First-principles data

When Y4MgS7 in Cm is calculated with r2SCAN with spin–orbit coupling, the VB spin splitting is 0.00 meV and the conduction-band spin splitting is 0.00 meV.